Computed values

According to r2SCAN+rVV10, Ba3Pt2 (R-3m) (remark: metallic, and in good metals electrons carry most of the heat) has a B/G of 3.30, a speed of sound (longitudinal) of 2.04 km/s, a transverse wave speed c<sub>T</sub> of 0.95 km/s, an average sound speed v<sub>avg</sub> of 1.06 km/s, a Debye temperature of 93 K and a lower limit of lattice thermal conductivity of 0.19 W/(m K).
At the r2SCAN level, Y<sub>3</sub>Pt<sub>2</sub>Si<sub>4</sub> (C2/m) (remark: metallic, and in good metals electrons carry most of the heat) shows a B/G of 1.94, a speed of sound (longitudinal) of 5.23 km/s, a transverse wave speed c<sub>T</sub> of 2.89 km/s, an average sound speed v<sub>avg</sub> of 3.22 km/s, a Debye temperature of 355 K and a lower limit of lattice thermal conductivity of 0.84 W/(m K).
According to r2SCAN, SrY2Zn6 (P6/mmm) (remark: metallic, and in good metals electrons carry most of the heat) has a B/G of 2.33, a speed of sound (longitudinal) of 4.03 km/s, a transverse wave speed c<sub>T</sub> of 2.11 km/s, an average sound speed v<sub>avg</sub> of 2.36 km/s, a Debye temperature of 253 K and a lower limit of lattice thermal conductivity of 0.60 W/(m K).
According to r2SCAN, Na<sub>3</sub>Cu<sub>2</sub>SbO<sub>6</sub> (C2/m) has a B/G of 1.62, a speed of sound (longitudinal) of 5.88 km/s, a transverse wave speed c<sub>T</sub> of 3.42 km/s, an average sound speed v<sub>avg</sub> of 3.79 km/s, a Debye temperature of 504 K and a lower limit of lattice thermal conductivity of 1.4 W/(m K).
According to r2SCAN, SrNi<sub>2</sub>Sn (R-3m) (remark: metallic, and in good metals electrons carry most of the heat) has a B/G of 2.22, a speed of sound (longitudinal) of 4.22 km/s, a transverse wave speed c<sub>T</sub> of 2.24 km/s, an average sound speed v<sub>avg</sub> of 2.50 km/s, a Debye temperature of 268 K and a lower limit of lattice thermal conductivity of 0.62 W/(m K).
At the r2SCAN+rVV10 level, CaInSe<sub>2</sub> (P4/mmm) (remark: metallic, and in good metals electrons carry most of the heat) shows a B/G of 2.34, a speed of sound (longitudinal) of 4.17 km/s, a transverse wave speed c<sub>T</sub> of 2.17 km/s, an average sound speed v<sub>avg</sub> of 2.43 km/s, a Debye temperature of 246 K and a lower limit of lattice thermal conductivity of 0.55 W/(m K).
At the r2SCAN level, Y2ReB6 (Pbam) (remark: metallic, and in good metals electrons carry most of the heat) shows a B/G of 1.10, a speed of sound (longitudinal) of 8.01 km/s, a transverse wave speed c<sub>T</sub> of 5.13 km/s, an average sound speed v<sub>avg</sub> of 5.64 km/s, a Debye temperature of 759 K and a lower limit of lattice thermal conductivity of 2.1 W/(m K).
According to r2SCAN, NiAu<sub>2</sub>Zn (P4/mmm) (remark: metallic, and in good metals electrons carry most of the heat) has a B/G of 3.46, a speed of sound (longitudinal) of 3.91 km/s, a transverse wave speed c<sub>T</sub> of 1.79 km/s, an average sound speed v<sub>avg</sub> of 2.01 km/s, a Debye temperature of 245 K and a lower limit of lattice thermal conductivity of 0.69 W/(m K).
At the r2SCAN level, Mg<sub>3</sub>HfRh<sub>4</sub> (P4/mmm) (remark: metallic, and in good metals electrons carry most of the heat) shows a B/G of 1.94, a speed of sound (longitudinal) of 5.22 km/s, a transverse wave speed c<sub>T</sub> of 2.89 km/s, an average sound speed v<sub>avg</sub> of 3.22 km/s, a Debye temperature of 386 K and a lower limit of lattice thermal conductivity of 0.99 W/(m K).
According to r2SCAN, Sc<sub>9</sub>In<sub>3</sub>O<sub>2</sub> (P-3m1) (remark: metallic, and in good metals electrons carry most of the heat) has a B/G of 1.59, a speed of sound (longitudinal) of 5.80 km/s, a transverse wave speed c<sub>T</sub> of 3.39 km/s, an average sound speed v<sub>avg</sub> of 3.76 km/s, a Debye temperature of 418 K and a lower limit of lattice thermal conductivity of 0.98 W/(m K).
According to r2SCAN, Sr<sub>2</sub>ZnRhO<sub>6</sub> (P2<sub>1</sub>/c) has a B/G of 2.78, a speed of sound (longitudinal) of 5.98 km/s, a transverse wave speed c<sub>T</sub> of 2.95 km/s, an average sound speed v<sub>avg</sub> of 3.31 km/s, a Debye temperature of 428 K and a lower limit of lattice thermal conductivity of 1.2 W/(m K).
At the r2SCAN+U level, ZnMnSnF<sub>6</sub> (P-31c) shows a B/G of 3.39, a speed of sound (longitudinal) of 4.71 km/s, a transverse wave speed c<sub>T</sub> of 2.17 km/s, an average sound speed v<sub>avg</sub> of 2.44 km/s, a Debye temperature of 298 K and a lower limit of lattice thermal conductivity of 0.85 W/(m K).
At the r2SCAN level, Y2HfCo2 (Immm) (remark: metallic, and in good metals electrons carry most of the heat) shows a B/G of 2.35, a speed of sound (longitudinal) of 3.95 km/s, a transverse wave speed c<sub>T</sub> of 2.06 km/s, an average sound speed v<sub>avg</sub> of 2.30 km/s, a Debye temperature of 251 K and a lower limit of lattice thermal conductivity of 0.60 W/(m K).
According to r2SCAN, Hf<sub>4</sub>AuAl<sub>3</sub> (Pmm2) (remark: metallic, and in good metals electrons carry most of the heat) has a B/G of 1.83, a speed of sound (longitudinal) of 4.57 km/s, a transverse wave speed c<sub>T</sub> of 2.57 km/s, an average sound speed v<sub>avg</sub> of 2.86 km/s, a Debye temperature of 319 K and a lower limit of lattice thermal conductivity of 0.76 W/(m K).
At the r2SCAN level, Sc5ZrIn4 (P4/mmm) (remark: metallic, and in good metals electrons carry most of the heat) shows a B/G of 1.76, a speed of sound (longitudinal) of 4.74 km/s, a transverse wave speed c<sub>T</sub> of 2.70 km/s, an average sound speed v<sub>avg</sub> of 3.00 km/s, a Debye temperature of 316 K and a lower limit of lattice thermal conductivity of 0.71 W/(m K).
According to r2SCAN, NiPt<sub>3</sub>Zn<sub>4</sub> (I4/mmm) (remark: metallic, and in good metals electrons carry most of the heat) has a B/G of 2.76, a speed of sound (longitudinal) of 4.50 km/s, a transverse wave speed c<sub>T</sub> of 2.23 km/s, an average sound speed v<sub>avg</sub> of 2.50 km/s, a Debye temperature of 312 K and a lower limit of lattice thermal conductivity of 0.87 W/(m K).
According to r2SCAN, Sc<sub>3</sub>Ag<sub>3</sub>Au<sub>2</sub> (P-62m) (remark: metallic, and in good metals electrons carry most of the heat) has a B/G of 2.45, a speed of sound (longitudinal) of 4.05 km/s, a transverse wave speed c<sub>T</sub> of 2.08 km/s, an average sound speed v<sub>avg</sub> of 2.33 km/s, a Debye temperature of 257 K and a lower limit of lattice thermal conductivity of 0.63 W/(m K).
According to r2SCAN, HfZr<sub>2</sub>NiRh<sub>2</sub>Al<sub>3</sub> (Amm2) (remark: metallic, and in good metals electrons carry most of the heat) has a B/G of 2.56, a speed of sound (longitudinal) of 5.54 km/s, a transverse wave speed c<sub>T</sub> of 2.81 km/s, an average sound speed v<sub>avg</sub> of 3.15 km/s, a Debye temperature of 368 K and a lower limit of lattice thermal conductivity of 0.95 W/(m K).
At the r2SCAN level, YScCuAl (F-43m) (remark: metallic, and in good metals electrons carry most of the heat) shows a B/G of 2.18, a speed of sound (longitudinal) of 5.25 km/s, a transverse wave speed c<sub>T</sub> of 2.80 km/s, an average sound speed v<sub>avg</sub> of 3.13 km/s, a Debye temperature of 340 K and a lower limit of lattice thermal conductivity of 0.80 W/(m K).
According to r2SCAN, Pt<sub>4</sub>GaSi<sub>3</sub> (Pm) (remark: metallic, and in good metals electrons carry most of the heat) has a B/G of 2.37, a speed of sound (longitudinal) of 4.76 km/s, a transverse wave speed c<sub>T</sub> of 2.47 km/s, an average sound speed v<sub>avg</sub> of 2.77 km/s, a Debye temperature of 332 K and a lower limit of lattice thermal conductivity of 0.88 W/(m K).
At the r2SCAN level, Mo<sub>3</sub>PtGaN (P2<sub>1</sub>3) (remark: metallic, and in good metals electrons carry most of the heat) shows a B/G of 2.43, a speed of sound (longitudinal) of 6.01 km/s, a transverse wave speed c<sub>T</sub> of 3.10 km/s, an average sound speed v<sub>avg</sub> of 3.47 km/s, a Debye temperature of 436 K and a lower limit of lattice thermal conductivity of 1.2 W/(m K).
At the r2SCAN level, Rh<sub>3</sub>Sn<sub>4</sub> (C2/m) (remark: metallic, and in good metals electrons carry most of the heat) shows a B/G of 2.91, a speed of sound (longitudinal) of 4.35 km/s, a transverse wave speed c<sub>T</sub> of 2.11 km/s, an average sound speed v<sub>avg</sub> of 2.37 km/s, a Debye temperature of 260 K and a lower limit of lattice thermal conductivity of 0.65 W/(m K).
At the r2SCAN+rVV10 level, PbTe<sub>3</sub> (I4/mmm) (remark: metallic, and in good metals electrons carry most of the heat) shows a B/G of 3.36, a speed of sound (longitudinal) of 3.04 km/s, a transverse wave speed c<sub>T</sub> of 1.40 km/s, an average sound speed v<sub>avg</sub> of 1.58 km/s, a Debye temperature of 147 K and a lower limit of lattice thermal conductivity of 0.32 W/(m K).
At the r2SCAN level, Ta<sub>4</sub>Nb<sub>2</sub>W<sub>3</sub> (P-3m1) (remark: metallic, and in good metals electrons carry most of the heat) shows a B/G of 3.62, a speed of sound (longitudinal) of 4.48 km/s, a transverse wave speed c<sub>T</sub> of 2.01 km/s, an average sound speed v<sub>avg</sub> of 2.27 km/s, a Debye temperature of 262 K and a lower limit of lattice thermal conductivity of 0.71 W/(m K).